Computed values

According to PET-OMat-S (machine-learned potential), CuAgZnSiTe<sub>4</sub> [I-4] has a unit-cell volume of 463.9 Å³ and a number of formula units Z of 2.
According to SevenNet-0+D3(BJ) (machine-learned potential), PbP<sub>2</sub>O<sub>6</sub>F<sub>2</sub> [P-3] (remark: doubtful: it relaxed to a cell whose proportions differ from the given one's by over 8%) has a unit cell volume of 169.5 Å³ and a number of formula units Z of 1.
At the SevenNet-l3i5 (machine-learned potential) level, BaSrZrTiO<sub>6</sub> [I-4] shows a volume of the conventional unit cell of 275.9 Å³, a number of atoms in the cell of 20 and a volume per atom of 13.80 Å³.
According to r2SCAN, Sc<sub>2</sub>O<sub>3</sub> [Cm] has a cell volume (20 atoms) of 255.6 Å³ and a volume per atom of 12.78 Å³.
According to MACE-MPA-0 (machine-learned potential), SnGe3Si6 [R3m] has a conventional cell volume (hexagonal axes) of 678.9 Å³, a number of atoms in the cell of 30 and a volume per atom of 22.63 Å³.
At the HSE06 level, Ag2ZnSnTe4 [I-4] shows a unit cell volume (16 atoms) of 519.1 Å³ and a volume per atom of 32.44 Å³.
According to HSE06, NbAg<sub>2</sub> [Immm] has a unit cell volume (6 atoms) of 103.1 Å³.
At the r²SCAN+U level, CaMgCrO<sub>4</sub>F [C2/c] shows a conventional cell volume of 389.4 Å³, a number of formula units Z of 4 and a volume per atom of 12.17 Å³.
According to r2SCAN, Ti<sub>2</sub>N<sub>2</sub>O [I4/mmm] has a unit cell volume (Z = 2) of 141.5 Å³.
According to r2SCAN, LaHg<sub>2</sub>Ga<sub>3</sub> [Cmcm] has a unit cell volume (24 atoms) of 523.9 Å³.
At the PBEsol level, Mg<sub>3</sub>Hf<sub>2</sub>O<sub>7</sub> [Cmc2<sub>1</sub>] shows a volume of the conventional unit cell (48 atoms) of 535.3 Å³.
According to PBE, CaCo<sub>4</sub>Ga<sub>8</sub> [I4/mmm] has a unit-cell volume (26 atoms) of 379.1 Å³.
According to PET-MAD-S 1.6 (machine-learned potential), HgSnSeTe [Ima2] has a unit cell volume of 476.7 Å³, a number of formula units Z of 4 and a volume per atom of 29.80 Å³.
According to r2SCAN, Mg<sub>4</sub>HfTa<sub>7</sub>N<sub>12</sub> [P-31m] has a unit cell volume (Z = 1) of 248.4 Å³.
At the optB86b-vdW level, LaCl<sub>2</sub>F [P6<sub>3</sub>/mmc] shows a unit cell volume (8 atoms) of 190.6 Å³.
At the AM05 level, WGe<sub>5</sub>C<sub>6</sub> [C222] shows a unit cell volume of 299.9 Å³, a number of formula units Z of 2 and a volume per atom of 12.50 Å³.
At the MACE-MPA-0 (machine-learned potential) level, YPt<sub>2</sub>Ge [Pnma] shows a cell volume V of 295.8 Å³ and a number of atoms in the cell of 16.
At the PBE+D3(BJ) level, PdTa<sub>2</sub>S<sub>3</sub>Se<sub>3</sub> [Cm] shows a volume of the conventional unit cell (18 atoms) of 359.1 Å³ and a volume per atom of 19.95 Å³.
According to PET-MAD-S 1.6 (machine-learned potential), Hf<sub>2</sub>Zr<sub>6</sub>SiCN<sub>4</sub> [C2] has a unit-cell volume (28 atoms) of 424.3 Å³.
According to PET-OMAD-S (machine-learned potential), Y<sub>3</sub>Ge<sub>6</sub>N<sub>11</sub> [P4bm] has a cell volume of 530.5 Å³ and a number of formula units Z of 2.
At the GFN1-xTB (tight binding) level, ordered MoS<sub>0.25</sub>Se<sub>1.75</sub> [P3m1] (remark: doubtful: it relaxed to a cell whose proportions differ from the given one's by over 8%) shows a volume of the conventional unit cell of 239.5 Å³, a number of atoms in the cell of 12 and a volume per atom of 19.96 Å³.
At the r2SCAN level, BaCdOS [P6<sub>3</sub>mc] shows a cell volume (8 atoms) of 191.2 Å³.
According to r2SCAN, Rh<sub>3</sub>Ga<sub>2</sub>Al [P4/mmm] has a volume of the conventional unit cell of 80.46 Å³, a number of formula units Z of 1 and a volume per atom of 13.41 Å³.
At the rigid-ion Morse (force field) level, ZrSiO4 [P-421m] shows a volume of the conventional unit cell of 126.2 Å³ and a number of formula units Z of 2.
At the HSE06 level, NiCu<sub>2</sub>Ag<sub>2</sub> [Cm] shows a cell volume (Z = 2) of 139.5 Å³ and a volume per atom of 13.95 Å³.
At the r2SCAN level, BaMnAl<sub>6</sub> [P4/mmm] shows a unit cell volume of 168.5 Å³ and a number of atoms in the cell of 8.
According to r2SCAN, Li<sub>4</sub>TiS<sub>4</sub> [I-42m] has a unit-cell volume of 369.5 Å³ and a number of formula units Z of 2.
At the rVV10 level, TaTe<sub>4</sub>I [P-1] shows a unit cell volume (Z = 2) of 400.9 Å³.
At the HSE06 level, AuCu [Pm-3m] shows a unit cell volume of 29.58 Å³ and a number of atoms in the cell of 2.
According to r²SCAN+D3(BJ), AlB7As8 [Pmm2] has a cell volume V of 306.9 Å³ and a number of formula units Z of 1.
According to PET-MAD-S 1.6 (machine-learned potential), Nb4C3N [P4/mmm] has a unit cell volume of 90.08 Å³ and a number of formula units Z of 1.
At the HISS level, NiAs-type PtSn [P6<sub>3</sub>/mmc] shows a cell volume (4 atoms) of 79.77 Å³.